Computed values

Q: What does DFT (r2SCAN) give for orthorhombic YFe<sub>2</sub>Al<sub>10</sub> (Cmcm)?
A: The elastic constant (C11) is 209 GPa, the elastic constant (C12) is 48.9 GPa, the elastic constant (C13) is 47.2 GPa, the elastic constant (C22) is 234 GPa, the elastic constant (C23) is 44.2 GPa and the elastic constant (C33) is 200 GPa.

Task: estimate the hybrid DFT (HSE06) result for SnSi2 (C2/m).
Answer: computed band gap 0.8 eV